At the r2SCAN+rVV10 with HSE06 band edges level, a Tm-on-K substitution in K3NbSe4 [Pnma] (position 8d, fractional coordinates 0.06, 0.55, 0.29, growth limit with the lowest E_form for this defect) (remark: further charges may be stable) shows a defect formation energy of the +2 charge state for EF at the valence band edge of -0.43 eV, a defect formation energy of the +1 charge state for EF at the valence band edge of 0.67 eV and a defect formation energy of the 0 charge state for EF at the valence band edge of 2.75 eV.
According to r2SCAN with HSE06 band edges, B vacancy in Al2Sn(BO3)2F2 [I41/amd] (in the growth that favours it most) has a defect formation energy of the +2 charge state for EF at the valence band edge of 6.59 eV, a defect formation energy of the +1 charge state for EF at the valence band edge of 6.12 eV, a defect formation energy of the 0 charge state for EF at the valence band edge of 7.55 eV, a defect formation energy of the -1 charge state for EF at the valence band edge of 8.07 eV and a defect formation energy of the -3 charge state for EF at the valence band edge of 14.07 eV.
At the r2SCAN with HSE06 band edges level, a Mgᵢ center in norsethite BaMgC₂O₆ [R3̄c] (at the chemical potential limit most favorable to the defect) (remark: further charges may be stable) shows a defect formation energy of the +2 charge state for EF at the valence band edge of -2.11 eV, a defect formation energy of the +1 charge state for EF at the valence band edge of 1.58 eV and a defect formation energy of the 0 charge state for EF at the valence band edge of 5.51 eV.
At the r2SCAN with HSE06 band edges level, an In_S center in orthorhombic In₂CaS₄ [Cccm] (Wyckoff 8l, (x, y, z) = (0.21, 0.93, 0), allowed chemical potentials minimizing the defect's ΔHf) (remark: further charges may be stable) shows a defect formation energy of the +3 charge state for EF at the valence band edge of -1.75 eV, a defect formation energy of the +2 charge state for EF at the valence band edge of -0.49 eV, a defect formation energy of the +1 charge state for EF at the valence band edge of 0.63 eV, a defect formation energy of the 0 charge state for EF at the valence band edge of 2.70 eV, a defect formation energy of the -1 charge state for EF at the valence band edge of 5.20 eV and a defect formation energy of the -2 charge state for EF at the valence band edge of 8.40 eV.
According to r2SCAN+rVV10 with HSE06 band edges, interstitial Br in Mg2BrCl3 [R-3m] (in the growth that favours it most) has a defect formation energy of the +2 charge state for EF at the valence band edge of 2.11 eV, a defect formation energy of the +1 charge state for EF at the valence band edge of 1.46 eV and a defect formation energy of the 0 charge state for EF at the valence band edge of 3.92 eV.
At the r2SCAN with HSE06 band edges level, a Geᵢ center in trigonal BaGe₄O₉ [P321] (at the chemical potential limit most favorable to the defect) (remark: further charges may be stable) shows a defect formation energy of the +4 charge state for EF at the valence band edge of -9.04 eV, a defect formation energy of the +3 charge state for EF at the valence band edge of -6.37 eV, a defect formation energy of the +2 charge state for EF at the valence band edge of -4.25 eV, a defect formation energy of the +1 charge state for EF at the valence band edge of 0.53 eV and a defect formation energy of the 0 charge state for EF at the valence band edge of 3.96 eV.
At the r2SCAN with HSE06 band edges level, a Li_Cd center in cubic ordered Cd₀.₁₂₅Zn₀.₈₇₅Se [F4̄3m] (at the chemical potential limit most favorable to the defect) shows a defect formation energy of the +1 charge state for EF at the valence band edge of 1.05 eV, a defect formation energy of the 0 charge state for EF at the valence band edge of 0.89 eV and a defect formation energy of the -1 charge state for EF at the valence band edge of 1.01 eV.
According to r2SCAN with HSE06 band edges, a Snᵢ center in tetragonal perovskite SnSrO₃ (at the chemical potential limit most favorable to the defect) (remark: further charges may be stable) has a defect formation energy of the +4 charge state for EF at the valence band edge of -3.03 eV, a defect formation energy of the +1 charge state for EF at the valence band edge of 4.65 eV and a defect formation energy of the 0 charge state for EF at the valence band edge of 8.12 eV.
According to r2SCAN with HSE06 band edges, a Mg_Ca center in monoclinic Mg₃CaGeN₄ [Cm] (in equilibrium with the competing phases the host would decompose into) has a defect formation energy of the 0 charge state for EF at the valence band edge of 1.15 eV.
At the r2SCAN with HSE06 band edges level, Ge vacancy in Al2GeSe [I-42d] (in the growth that favours it most) (remark: further charges may be stable) shows a defect formation energy of the +2 charge state for EF at the valence band edge of 1.98 eV, a defect formation energy of the +1 charge state for EF at the valence band edge of 2.43 eV, a defect formation energy of the 0 charge state for EF at the valence band edge of 2.66 eV, a defect formation energy of the -1 charge state for EF at the valence band edge of 3.81 eV, a defect formation energy of the -2 charge state for EF at the valence band edge of 4.88 eV and a defect formation energy of the -3 charge state for EF at the valence band edge of 7.09 eV.
At the r2SCAN+rVV10 with HSE06 band edges level, F on Te's site in Cu2BeSiTe4 [I-42m] (in the growth that favours it most) shows a defect formation energy of the +1 charge state for EF at the valence band edge of 2.53 eV, a defect formation energy of the -1 charge state for EF at the valence band edge of 2.93 eV, a defect formation energy of the -2 charge state for EF at the valence band edge of 3.81 eV and a defect formation energy of the -3 charge state for EF at the valence band edge of 5.13 eV.
According to r2SCAN with HSE06 band edges, Si on N's site in Hf3N4 [C2/m] (site 4i at 0.15 0 0.34, in the growth that favours it most) (remark: further charges may be stable) has a defect formation energy of the +3 charge state for EF at the valence band edge of -1.26 eV, a defect formation energy of the +2 charge state for EF at the valence band edge of 0.53 eV, a defect formation energy of the +1 charge state for EF at the valence band edge of 2.32 eV and a defect formation energy of the 0 charge state for EF at the valence band edge of 4.20 eV.
According to r2SCAN with HSE06 band edges, a Hᵢ center in tetragonal CdCuAgSiS₄ [I4̄] (at the chemical potential limit most favorable to the defect) has a defect formation energy of the +1 charge state for EF at the valence band edge of 0.59 eV and a defect formation energy of the -1 charge state for EF at the valence band edge of 3.45 eV.
At the r2SCAN with HSE06 band edges level, a C_N center in triclinic TiBa₄N₄ [P1̄] (Wyckoff 2i, x = 0.08, y = 0.64, z = 0.14, at equilibrium with the decomposition phases) shows a defect formation energy of the +1 charge state for EF at the valence band edge of 3.98 eV, a defect formation energy of the 0 charge state for EF at the valence band edge of 4.54 eV and a defect formation energy of the -1 charge state for EF at the valence band edge of 5.52 eV.
At the r2SCAN with HSE06 band edges level, a Cl_O center in monoclinic Au₂Se₄O₁₁ [C2/c] (at (0.13, 0.05, 0.75), Wyckoff 8f, μi from equilibrium with the crystal's decomposition phases) (remark: further charges may be stable) shows a defect formation energy of the -1 charge state for EF at the valence band edge of 5.05 eV.
According to r2SCAN+rVV10 with HSE06 band edges, a Hᵢ center in orthorhombic PtOF₂ [Pca2₁] (in equilibrium with the competing phases the host would decompose into) (remark: further charges may be stable) has a defect formation energy of the +1 charge state for EF at the valence band edge of -1.27 eV.